When MgIr5Zn6 (No. 71) is calculated with DFT (r2SCAN), the unscreened plasma energy of free electrons is 4.69 eV, the least unscreened plasma energy over polarisations is 4.22 eV, the lowest plasmon is 19.45 eV, the plasmonic quality −ε1/ε2 at 633 nm is 0.21, the sunlight absorbed by an opaque piece is 39 % and the daylight through a 10 nm film is 24 %.

We ran DFT (r2SCAN) on ScNi4Rh (No. 216) and found that its unscreened plasma energy of free electrons is 3.19 eV, its lowest plasmon is 9.31 eV, its plasmonic quality −ε1/ε2 at 633 nm is 0.24, its sunlight absorbed by an opaque piece is 36 %, its daylight through a 10 nm film is 19 % and its mean interband ε2 from 800 to 2500 nm is 58.

When SrPtAuGa2 (No. 129) is calculated with DFT (r2SCAN), the unscreened plasma energy of free electrons is 4.90 eV, the least unscreened plasma energy over polarisations is 3.83 eV, the lowest plasmon is 11.96 eV, the plasmonic quality −ε1/ε2 at 633 nm is 0.74, the sunlight absorbed by an opaque piece is 31 % and the daylight through a 10 nm film is 29 %.

When Pt2As (No. 12) is calculated with DFT (r2SCAN), the unscreened plasma energy of free electrons is 5.41 eV, the least unscreened plasma energy over polarisations is 3.64 eV, the lowest plasmon is 15.69 eV, the plasmonic quality −ε1/ε2 at 633 nm is 0.15, the sunlight absorbed by an opaque piece is 37 % and the daylight through a 10 nm film is 21 %.